Computed values

GGA-PBE gives hexagonal rubidium nickel sulfide RbNi<sub>3</sub>S<sub>4</sub> [P6/mmm] a unit cell volume (8 atoms) of 189.4 Å³.
r²SCAN predicts that Mg3Ti2O7 [Cmc21] has a unit cell volume (Z = 4) of 483.4 Å³.
EAM (force field) gives tetragonal Au-Cu compound AuCu<sub>3</sub> [I4/mmm] a unit cell volume (Z = 2) of 105.5 Å³.
rev-vdW-DF2 predicts that rock salt germanium monosulfide has a unit cell volume of 158.3 Å³ and a number of formula units Z of 4.
LDA gives tetragonal lead tin niobium oxide Pb<sub>2</sub>SnNbO<sub>6</sub> [P4/mmm] a unit cell volume of 130.1 Å³, a number of formula units Z of 1 and a volume per atom of 13.01 Å³.
SOGGA gives cubic Hf<sub>3</sub>TaCN<sub>3</sub> [Pm-3m] a unit cell volume (Z = 1) of 89.82 Å³.
GGA-PBE predicts that tetragonal Nb<sub>2</sub>O<sub>5</sub> (niobia) [I4/mmm] has a unit cell volume (Z = 2) of 269.5 Å³.
revPBE+D3 predicts that CsCl-type YCu has a unit cell volume of 39.62 Å³ and a number of formula units Z of 1.
r²SCAN predicts that trigonal CaTiTeO<sub>6</sub> [P312] has a unit cell volume of 115.4 Å³ and a number of atoms in the cell of 9.
GGA-PBEsol predicts that tetragonal Ti-Pd-Pt-Au compound TiPdPtAu [I-4m2] has a unit cell volume of 121.5 Å³ and a number of atoms in the cell of 8.
r2SCAN+rVV10 predicts that Ti2Re2S3Te5 [P3m1] has a unit cell volume (12 atoms) of 281.2 Å³.
GGA-PBEsol predicts that triclinic Cu<sub>4</sub>P<sub>4</sub>As<sub>3</sub>N<sub>5</sub> [P1] has a unit cell volume of 216.6 Å³, a number of atoms in the cell of 16 and a volume per atom of 13.54 Å³.